According to r2SCAN meta-GGA, UPd2Ge2 (space group #139) has a crystal density of 10.69 g/cc, an E_hull (compound itself excluded from the hull) of -36 meV atom⁻¹, an E_coh of 4.88 eV/atom and an electronic density of states at the Fermi level N(E_F) of 0.66 per eV per atom. According to r2SCAN+rVV10, ordered CsSnBr0.5Cl2.5 (space group #7) has an atomic volume of 34.0 A^3/atom. According to r2SCAN+rVV10, LaThN2Br (space group P3m1) (temperature: 300) has a 4-phonon to total scattering rate ratio for heat-carrying modes (phonon BTE, r2SCAN, 300 K) of 10 % and a mean free path above which phonons carry half of the heat at 300 K (Boltzmann transport, r²SCAN) of 45.6 nm. According to HSE06 hybrid DFT, CsKTlAsS3 (space group P1) has a calculated smallest direct gap of 3.08 eV. At the r2SCAN, from the optical spectrum level, Li3Cu2P2 (space group #166) shows a conduction-electron plasma energy of 4.43 eV. In experiments on CdS (hexagonal, P63mc), the band gap is 2.42 eV. At the r2SCAN with spin-orbit coupling level, CdS (space group P3m1) shows a bandgap computed using r2SCAN with SOC of 1.27 eV. According to DFT (PBE), Cs12S5F2 (space group #12) has a calculated smallest direct gap of 1.46 eV. At the r2SCAN meta-GGA level, TaV2C2 (space group #194) shows an atomic volume of 11.2 A^3/atom. At the r2SCAN meta-GGA level, Ni7O8 (space group #225) shows a crystal density of 6.36 g/cc and an E_coh of 4.84 eV/atom. According to r2SCAN+rVV10, CaNi(CN)2 (space group #8) has a crystal density of 3.03 g/cc and an E_coh of 5.59 eV/atom. At the r2SCAN meta-GGA level, BaMg2MoO6 (space group #2) shows a crystal density of 4.26 g/cc, an E_hull (compound itself excluded from the hull) of 114 meV atom⁻¹ and an E_coh of 5.55 eV/atom. At the PBE+D4 level, Ca3NSb (space group #221) shows a calculated E_g of 0.34 eV.